Compound & Symmetry & System & Method & Remark & Result \\
\hline
calcium rhodium tantalum oxide (Ca2RhTaO6) & P21/c & holes & HSE06 with spin–orbit coupling & - & thermoelectric power at 900 K and a carrier density of 1e+18 cm⁻³ 843 μV K⁻¹; thermoelectric power at 900 K and a carrier density of 1e+19 cm⁻³ 644 μV K⁻¹; thermoelectric power at 900 K and a carrier density of 1e+20 cm⁻³ 446 μV K⁻¹; thermoelectric power at 900 K and a carrier density of 1e+21 cm⁻³ 249 μV K⁻¹ \\
Ag2MgSiSe4 & I-42m & holes & HSE06 with spin–orbit coupling & - & thermoelectric power at 900 K and a carrier density of 1e+18 cm⁻³ 748 μV K⁻¹; thermoelectric power at 900 K and a carrier density of 1e+19 cm⁻³ 550 μV K⁻¹; thermoelectric power at 900 K and a carrier density of 1e+20 cm⁻³ 353 μV K⁻¹; thermoelectric power at 900 K and a carrier density of 1e+21 cm⁻³ 164 μV K⁻¹ \\
potassium platinum carbide (K2PtC2) & P-3m1 & holes & r2SCAN with spin–orbit coupling & The undoped crystal's own electrons and holes change the coefficient by 10 μV/K or more up to 10¹⁸ per cm³ at 600 K and up to 10¹⁹ at 900 K, and the second set's often at heavier doping and lower temperature too. Those values hang on the gap, and on giving electrons and holes the same relaxation time. r2SCAN usually makes a gap too narrow. HSE06 gives these bands a gap of 1.32 eV & thermoelectric power at 900 K and a carrier density of 1e+18 cm⁻³ 70 μV K⁻¹; thermoelectric power at 900 K and a carrier density of 1e+19 cm⁻³ 473 μV K⁻¹; thermoelectric power at 900 K and a carrier density of 1e+20 cm⁻³ 347 μV K⁻¹; thermoelectric power at 900 K and a carrier density of 1e+21 cm⁻³ 143 μV K⁻¹ \\
ZnHfO3 & R-3c & holes & r2SCAN with spin–orbit coupling & - & thermoelectric power at 900 K and a carrier density of 1e+18 cm⁻³ 833 μV K⁻¹; thermoelectric power at 900 K and a carrier density of 1e+19 cm⁻³ 635 μV K⁻¹; thermoelectric power at 900 K and a carrier density of 1e+20 cm⁻³ 438 μV K⁻¹; thermoelectric power at 900 K and a carrier density of 1e+21 cm⁻³ 251 μV K⁻¹ \\
Zn2SnSiN4 & Pmn21 & electrons in the conduction band & HSE06 with spin–orbit coupling & - & thermoelectric power at 900 K and a carrier density of 1e+18 cm⁻³ -461 μV K⁻¹; thermoelectric power at 900 K and a carrier density of 1e+19 cm⁻³ -267 μV K⁻¹; thermoelectric power at 900 K and a carrier density of 1e+20 cm⁻³ -105 μV K⁻¹ \\
thortveitite-type Mg2P2O7 & - & electrons in the conduction band & r2SCAN with spin–orbit coupling & - & thermoelectric power at 900 K and a carrier density of 1e+18 cm⁻³ -540 μV K⁻¹; thermoelectric power at 900 K and a carrier density of 1e+19 cm⁻³ -343 μV K⁻¹; thermoelectric power at 900 K and a carrier density of 1e+20 cm⁻³ -160 μV K⁻¹ \\
Mg4B6O13 & I-43m & electrons & HSE06 with spin–orbit coupling & - & thermoelectric power at 900 K and a carrier density of 1e+18 cm⁻³ -576 μV K⁻¹; thermoelectric power at 900 K and a carrier density of 1e+19 cm⁻³ -379 μV K⁻¹; thermoelectric power at 900 K and a carrier density of 1e+20 cm⁻³ -191 μV K⁻¹; thermoelectric power at 900 K and a carrier density of 1e+21 cm⁻³ -56 μV K⁻¹ \\
MoAl5 intermetallic & P6322 & holes & HSE06 with spin–orbit coupling & - & thermoelectric power at 900 K and a carrier density of 1e+18 cm⁻³ 5 μV K⁻¹; thermoelectric power at 900 K and a carrier density of 1e+19 cm⁻³ 5 μV K⁻¹; thermoelectric power at 900 K and a carrier density of 1e+20 cm⁻³ 5 μV K⁻¹ \\
potassium sodium gallium arsenide (K2NaGaAs2) & Ibam & electrons in the conduction band & r2SCAN with spin–orbit coupling & - & thermoelectric power at 900 K and a carrier density of 1e+18 cm⁻³ -707 μV K⁻¹; thermoelectric power at 900 K and a carrier density of 1e+19 cm⁻³ -510 μV K⁻¹; thermoelectric power at 900 K and a carrier density of 1e+20 cm⁻³ -321 μV K⁻¹; thermoelectric power at 900 K and a carrier density of 1e+21 cm⁻³ -153 μV K⁻¹ \\
bismuth sulfide (BiS2) & P21 & electrons in the conduction band & r2SCAN with spin–orbit coupling & The undoped crystal's own electrons and holes change the coefficient by 10 μV/K or more up to 10¹⁹ per cm³ at 900 K, and the second set's often at heavier doping and lower temperature too. Those values hang on the gap, and on giving electrons and holes the same relaxation time. r2SCAN usually makes a gap too narrow. HSE06 gives these bands a gap of 0.96 eV & thermoelectric power at 900 K and a carrier density of 1e+18 cm⁻³ -247 μV K⁻¹; thermoelectric power at 900 K and a carrier density of 1e+19 cm⁻³ -369 μV K⁻¹; thermoelectric power at 900 K and a carrier density of 1e+20 cm⁻³ -219 μV K⁻¹; thermoelectric power at 900 K and a carrier density of 1e+21 cm⁻³ -96 μV K⁻¹ \\
CsAs3O8 & C2/c & electrons in the conduction band & HSE06 with spin–orbit coupling & - & thermoelectric power at 900 K and a carrier density of 1e+18 cm⁻³ -546 μV K⁻¹; thermoelectric power at 900 K and a carrier density of 1e+19 cm⁻³ -349 μV K⁻¹; thermoelectric power at 900 K and a carrier density of 1e+20 cm⁻³ -166 μV K⁻¹ \\
rhombohedral Bi & R-3m & holes & HSE06 with spin–orbit coupling & - & thermoelectric power at 900 K and a carrier density of 1e+18 cm⁻³ -22 μV K⁻¹; thermoelectric power at 900 K and a carrier density of 1e+19 cm⁻³ -9 μV K⁻¹; thermoelectric power at 900 K and a carrier density of 1e+20 cm⁻³ 115 μV K⁻¹; thermoelectric power at 900 K and a carrier density of 1e+21 cm⁻³ 148 μV K⁻¹ \\
beta-BaZr(PO4)2 & - & electrons in the conduction band & r2SCAN with spin–orbit coupling & - & thermoelectric power at 900 K and a carrier density of 1e+18 cm⁻³ -653 μV K⁻¹; thermoelectric power at 900 K and a carrier density of 1e+19 cm⁻³ -455 μV K⁻¹; thermoelectric power at 900 K and a carrier density of 1e+20 cm⁻³ -262 μV K⁻¹; thermoelectric power at 900 K and a carrier density of 1e+21 cm⁻³ -107 μV K⁻¹ \\
elpasolite-type (NH4)2NaInF6 & - & holes & r2SCAN with spin–orbit coupling & The holes are so heavy that they may hop rather than move in bands, which the calculation assumes & thermoelectric power at 900 K and a carrier density of 1e+18 cm⁻³ 957 μV K⁻¹; thermoelectric power at 900 K and a carrier density of 1e+19 cm⁻³ 759 μV K⁻¹; thermoelectric power at 900 K and a carrier density of 1e+20 cm⁻³ 560 μV K⁻¹; thermoelectric power at 900 K and a carrier density of 1e+21 cm⁻³ 362 μV K⁻¹ \\
tantalum oxide (TaO2) & I41/a & holes & r2SCAN with spin–orbit coupling & The undoped crystal's own electrons and holes change the coefficient by 10 μV/K or more up to 10¹⁸ per cm³ at 300 K, up to 10²⁰ at 600 K and up to 10²⁰ at 900 K, and the second set's often at heavier doping and lower temperature too. Those values, of which some even have their sign reversed, hang on the gap, and on giving electrons and holes the same relaxation time. r2SCAN usually makes a gap too narrow. HSE06 gives these bands a gap of 1.07 eV & thermoelectric power at 900 K and a carrier density of 1e+18 cm⁻³ -240 μV K⁻¹; thermoelectric power at 900 K and a carrier density of 1e+19 cm⁻³ -224 μV K⁻¹; thermoelectric power at 900 K and a carrier density of 1e+20 cm⁻³ 13 μV K⁻¹; thermoelectric power at 900 K and a carrier density of 1e+21 cm⁻³ 213 μV K⁻¹ \\
lutetium tungsten oxide (Lu2WO6) & P2/c & electrons in the conduction band & r2SCAN with spin–orbit coupling & The electrons are so heavy that they may hop rather than move in bands, which the calculation assumes & thermoelectric power at 900 K and a carrier density of 1e+18 cm⁻³ -813 μV K⁻¹; thermoelectric power at 900 K and a carrier density of 1e+19 cm⁻³ -615 μV K⁻¹; thermoelectric power at 900 K and a carrier density of 1e+20 cm⁻³ -416 μV K⁻¹; thermoelectric power at 900 K and a carrier density of 1e+21 cm⁻³ -218 μV K⁻¹ \\
gallium telluride (Ga2Te5) & I4/m & holes & r2SCAN with spin–orbit coupling & The undoped crystal's own electrons and holes change the coefficient by 10 μV/K or more up to 10¹⁸ per cm³ at 900 K, and the second set's often at heavier doping and lower temperature too. Those values hang on the gap, and on giving electrons and holes the same relaxation time. r2SCAN usually makes a gap too narrow. HSE06 gives these bands a gap of 1.44 eV & thermoelectric power at 900 K and a carrier density of 1e+18 cm⁻³ 626 μV K⁻¹; thermoelectric power at 900 K and a carrier density of 1e+19 cm⁻³ 523 μV K⁻¹; thermoelectric power at 900 K and a carrier density of 1e+20 cm⁻³ 326 μV K⁻¹; thermoelectric power at 900 K and a carrier density of 1e+21 cm⁻³ 129 μV K⁻¹ \\
K2Sn(NH2)6 & R-3 & electrons in the conduction band & HSE06 with spin–orbit coupling & - & thermoelectric power at 900 K and a carrier density of 1e+18 cm⁻³ -536 μV K⁻¹; thermoelectric power at 900 K and a carrier density of 1e+19 cm⁻³ -339 μV K⁻¹; thermoelectric power at 900 K and a carrier density of 1e+20 cm⁻³ -157 μV K⁻¹ \\
yttrium silver titanium sulfide (Y3Ag3TiS8) & R-3m & electrons in the conduction band & r2SCAN with spin–orbit coupling & The undoped crystal's own electrons and holes change the coefficient by 10 μV/K or more up to 10¹⁸ per cm³ at 600 K and up to 10¹⁹ at 900 K, and the second set's often at heavier doping and lower temperature too. Those values, of which some even have their sign reversed, hang on the gap, and on giving electrons and holes the same relaxation time. r2SCAN usually makes a gap too narrow. HSE06 gives these bands a gap of 1.70 eV & thermoelectric power at 900 K and a carrier density of 1e+18 cm⁻³ 394 μV K⁻¹; thermoelectric power at 900 K and a carrier density of 1e+19 cm⁻³ -130 μV K⁻¹; thermoelectric power at 900 K and a carrier density of 1e+20 cm⁻³ -401 μV K⁻¹; thermoelectric power at 900 K and a carrier density of 1e+21 cm⁻³ -210 μV K⁻¹ \\
Sr2Sb2O2Te3 & C2/m & electrons in the conduction band & HSE06 with spin–orbit coupling & - & thermoelectric power at 900 K and a carrier density of 1e+19 cm⁻³ -386 μV K⁻¹; thermoelectric power at 900 K and a carrier density of 1e+20 cm⁻³ -280 μV K⁻¹ \\
CuAu-ordered InGaP2 & P-4m2 & holes & r2SCAN with spin–orbit coupling & - & thermoelectric power at 900 K and a carrier density of 1e+18 cm⁻³ 665 μV K⁻¹; thermoelectric power at 900 K and a carrier density of 1e+19 cm⁻³ 468 μV K⁻¹; thermoelectric power at 900 K and a carrier density of 1e+20 cm⁻³ 278 μV K⁻¹; thermoelectric power at 900 K and a carrier density of 1e+21 cm⁻³ 123 μV K⁻¹ \\
half-Heusler LuNiSb & - & electrons in the conduction band & HSE06 with spin–orbit coupling & - & thermoelectric power at 900 K and a carrier density of 1e+18 cm⁻³ 10 μV K⁻¹; thermoelectric power at 900 K and a carrier density of 1e+19 cm⁻³ -68 μV K⁻¹; thermoelectric power at 900 K and a carrier density of 1e+20 cm⁻³ -270 μV K⁻¹; thermoelectric power at 900 K and a carrier density of 1e+21 cm⁻³ -122 μV K⁻¹ \\
La3AlS6 & Cmc21 & electrons & HSE06 with spin–orbit coupling & - & thermoelectric power at 900 K and a carrier density of 1e+18 cm⁻³ -661 μV K⁻¹; thermoelectric power at 900 K and a carrier density of 1e+19 cm⁻³ -462 μV K⁻¹; thermoelectric power at 900 K and a carrier density of 1e+20 cm⁻³ -267 μV K⁻¹; thermoelectric power at 900 K and a carrier density of 1e+21 cm⁻³ -91 μV K⁻¹ \\
calcium tantalum oxide (Ca4Ta6O19) & I23 & holes & r2SCAN with spin–orbit coupling & - & thermoelectric power at 900 K and a carrier density of 1e+18 cm⁻³ 834 μV K⁻¹; thermoelectric power at 900 K and a carrier density of 1e+19 cm⁻³ 636 μV K⁻¹; thermoelectric power at 900 K and a carrier density of 1e+20 cm⁻³ 438 μV K⁻¹; thermoelectric power at 900 K and a carrier density of 1e+21 cm⁻³ 242 μV K⁻¹ \\